Calculated properties

[OFR2] In2MnCdF6 (Fm-3m, no. 225) (remark: not the ground state): effective mass of electrons = 0.46 m0
[HSE06 + spin-orbit coupling] CsHSi2O5 (Pnma), electrons: highest power factor normalised by the relaxation time at 300 K = 2.9 ×10¹⁰ W/(m K² s), highest power factor normalised by the relaxation time at 600 K = 8.5 ×10¹⁰ W/(m K² s), highest power factor normalised by the relaxation time at 900 K = 15 ×10¹⁰ W/(m K² s)
[r2SCAN+rVV10] C17H12N2O3 (Cc, no. 9): energy above the ground-state hull = 187 meV per atom, cohesion energy = 5.40 eV/atom, density = 1.54 g/cm^3
[r2SCAN+rVV10 with HSE06 band edges] CsTmZnSe3 (Cmcm, no. 63), Tm-site vacancy, growth conditions most conducive to defect formation (remark: further charges may be stable): E_form at the VBM (q = -3) = 5.71 eV
[r2SCAN with HSE06 band edges] Sr7GeN6 (Pbcn, no. 60), Cr replacing Ge (remark: further charges may be stable): number of unpaired electrons per defect of charge +2 = 0.00, number of unpaired electrons per defect of charge +1 = 1
[DFT-r2SCAN] SrGaPO (P63mc): oxygen 2p occupation number per atom = 5.2, barycentre of the filled part of the O 2p band referenced to the valence band edge Ev = -2.79 eV
[DFT-r2SCAN] La3ZnN3 (P4/mmm, no. 123): shortest Zn–N distance = 1.96 Å, shortest La–N distance = 2.52 Å
[r2SCAN+rVV10] amorphous In70Ga30 oxide (remark: a learned potential made the glass): glass-limit thermal conductivity at 300 K from Cahill's formula = 0.91 W m⁻¹ K⁻¹, glass-limit thermal conductivity from Cahill's formula for T ≫ ΘD = 1.0 W m⁻¹ K⁻¹, longitudinal acoustic velocity = 5.01 km s⁻¹, shear wave velocity = 2.51 km s⁻¹